DFT results

r2SCAN, static, by perturbation theory predicts that BeSO4·4H2O (I-4c2) has a largest static d for like polarisations of 0.26 pm/V and a powder-averaged static d of 0.19 pm/V.

r2SCAN, static, by perturbation theory predicts that YBO3 (R32) has a largest static d for like polarisations of 4.27 pm/V and a powder-averaged static d of 2.95 pm/V.